Calculated properties

* GdB12 (Fm-3m): r²SCAN unit cell volume (Z = 4) 423.3 Å³
* CoLaN3 (P2_1/c): r²SCAN unit cell volume (20 atoms) 260.6 Å³
* Tl2CuAgS4 (I-42m): LDA conventional cell volume (16 atoms) 365.1 Å³
* Ga3In2BSb6 (Pmm2): r2SCAN+SOC unit cell volume 346.6 Å³, number of formula units Z 1
* LiRbF2 (C2/c): r2SCAN0 volume of the conventional unit cell 489.9 Å³, number of formula units Z 8
* VSr2O4F (I4_1/amd): r²SCAN conventional cell volume (32 atoms) 581.4 Å³
* CuCo2Ge3 (Pnma): r²SCAN volume of the unit cell 323.0 Å³, number of formula units Z 4, volume per atom 13.46 Å³
* PtZr2S6 (P-3m1): r2SCAN+D3(BJ) volume of the conventional unit cell (9 atoms) 191.4 Å³
* Cd2RbCsSb2 (P4mm): PET-MAD-S 1.6 (machine-learned potential) conventional cell volume 214.2 Å³, number of formula units Z 1
* Li8Mn4O11 (P1): r2SCAN+U unit cell volume (Z = 1) 201.2 Å³
* SiO2 (C2/c): r²SCAN volume of the conventional unit cell (24 atoms) 346.6 Å³
* Mg4NiRhRu2Sb4 (I222): PBEsol unit cell volume (24 atoms) 454.7 Å³
* PtPd3Y4 (P4/mmm): MACE-MPA-0 (machine-learned potential) volume of the unit cell 173.8 Å³, number of formula units Z 1
* hexagonal Pd2Ge (P-62m): HSE06 unit cell volume 134.2 Å³, number of formula units Z 3
* CdAu2GeS4 (I-42m): AM05 unit cell volume (Z = 2) 357.1 Å³, volume per atom 22.32 Å³
* TiAg2Al (Fm-3m): PBEsol unit-cell volume 257.8 Å³, number of formula units Z 4, volume per atom 16.12 Å³